DFT results

In (Cmcm) by LDA (VWN) => density of states within about 0.2 eV of the Fermi energy 0.463 states/eV per atom
LaAg4In (F-43m, no. 216) by r2SCAN => bulk modulus K 83 GPa
Sc8MgC4 (C2/m, no. 12) by r2SCAN => electronic density of states at the Fermi level N(EF) 0.58 per eV per atom
Hf3ZrZn2 (P4/mmm) by r2SCAN => unscreened Drude plasma frequency ħω_p 3.46 eV, lowest unscreened intraband plasma energy over electric-field directions 1.88 eV, ħω of the lowest plasmon 16.39 eV, solar energy absorption of an opaque layer 43 %, luminous transmittance of a 10 nm thick film 22 %, hyperbolic bandwidth 0.00 eV
TeS2O8 (C2/m, no. 12), p-type conduction by r2SCAN + spin-orbit coupling (remark: The holes are so heavy that they may hop rather than move in bands, which the calculation assumes) => thermopower at 600 K for a doping level of 1e+18 cm⁻³ 824 μV K⁻¹, thermopower at 600 K for a doping level of 1e+19 cm⁻³ 625 μV K⁻¹, thermopower at 600 K for a doping level of 1e+20 cm⁻³ 427 μV K⁻¹, thermopower at 600 K for a doping level of 1e+21 cm⁻³ 224 μV K⁻¹
SrInGa (C2/m, no. 12) by r2SCAN => unscreened Drude plasma frequency ħω_p 2.81 eV, lowest unscreened intraband plasma energy over electric-field directions 2.28 eV, ħω of the lowest plasmon 11.61 eV, solar energy absorption of an opaque layer 42 %, luminous transmittance of a 10 nm thick film 13 %, hyperbolic bandwidth 0.00 eV
Ca2YRhO6 (P21/c, no. 14) by r2SCAN => electric field gradient (EFG) Vzz at calcium nuclei -2.50 ×10²¹ V/m², quadrupole asymmetry parameter for calcium 0.56, modulus of the calcium nuclear quadrupole coupling e²Qq/h 2.46 MHz, highest NQR transition frequency for Ca 0.511 MHz, electric field gradient (EFG) Vzz at yttrium nuclei 2.35 ×10²¹ V/m², quadrupole asymmetry parameter for yttrium 0.75
Y4CuPSe2 (P2/m, no. 10) by r2SCAN => electric field gradient (EFG) Vzz at copper nuclei 2.04 ×10²¹ V/m², quadrupole asymmetry parameter for copper 0.98, modulus of the copper nuclear quadrupole coupling e²Qq/h 10.9 MHz, highest NQR transition frequency for Cu 6.24 MHz, electric field gradient (EFG) Vzz at phosphorus nuclei -0.43 ×10²¹ V/m², quadrupole asymmetry parameter for phosphorus 0.53